Simulation summary

Pu₃HfO₇ [Cmcm] was studied in r2SCAN+U, where its average Bader volume of Pu equals 17.2 Å^3, its average Bader volume of Hf equals 10.2 Å^3 and its average Bader volume of O equals 13.6 Å^3.
Within r²SCAN, AcCuS₂ [P2₁/c] is found to have an average Bader volume of Cu of 15.6 Å^3, an average Bader volume of Ac of 24.1 Å^3 and an average Bader volume of S of 27.7 Å^3.
Within r²SCAN, Pb₃ZrTi₂O₉ [Pmm2] is found to have an average Bader volume of Pb of 20.3 Å^3, an average Bader volume of Zr of 10.1 Å^3, an average Bader volume of Ti of 7.3 Å^3 and an average Bader volume of O of 13.2 Å^3.
KZr(HPO4)(PO4) [P2/c] was studied in r²SCAN, where its average Bader volume of K equals 20.2 Å^3, its average Bader volume of Zr equals 10.0 Å^3, its average Bader volume of H equals 1.3 Å^3, its average Bader volume of P equals 2.8 Å^3 and its average Bader volume of O equals 17.4 Å^3.